{"compound": "Pn-3m SiC2N4(100) on Pmn21 AgCd2GaS4(100)", "method": "r2SCAN+rVV10 with HSE06 band edges", "valence band offset ΔEv (positive if lower in the substrate) [eV]": -1.01, "conduction band offset ΔEc (positive if lower in the substrate) [eV]": 2.33}
{"compound": "cubic LiF(100)/tetragonal Sr3Ti2O7(001) interface", "method": "r2SCAN+rVV10 with HSE06 band edges", "valence band offset ΔEv (positive if lower in the substrate) [eV]": -3.77, "conduction band offset ΔEc (positive if lower in the substrate) [eV]": 4.62}
{"compound": "Fm-3m BaSe(100) on R-3m YOF(0001)", "method": "r2SCAN+rVV10 with HSE06 band edges", "valence band offset ΔEv (positive if lower in the substrate) [eV]": 2.86, "conduction band offset ΔEc (positive if lower in the substrate) [eV]": -1.13}
{"compound": "P21/c As2Se3(010) on Pmc21 ScAlN2(110) [wurtzite (10-10)]", "method": "r2SCAN+rVV10 with HSE06 band edges", "valence band offset ΔEv (positive if lower in the substrate) [eV]": 0.36, "conduction band offset ΔEc (positive if lower in the substrate) [eV]": -1.88}